Computed values

Formula  Space group  Theory  Result
triclinic C$_{24}$H$_{24}$CuN$_6$O$_{14}$S$_2$  P$\bar{1}$  r2SCAN+rVV10  site moments (Cu) 0.64 μB
tetragonal Ti$_4$MnBe$_3$  P4/mmm  r2SCAN  colour CIELAB (L*) 79; colour CIELAB (a*) 0.00; colour CIELAB (b*) -1; colour CIELAB (C*) 1
monoclinic LaAgSnTe$_3$  P2$_1$/m  r2SCAN+rVV10  hole mass (along b) 0.20 m_e; hole mass (at 10° from a) 0.34 m_e; hole mass (at 10° from the normal to the ab plane) 1.7 m_e
hexagonal Y$_3$Sc$_3$CuTe$_2$  P$\bar{6}$2m  r2SCAN  absorption of a small sphere in water (400 to 700 nm) 19 μm²/μm³; absorption of a small sphere in water (700 to 1350 nm) 6.8 μm²/μm³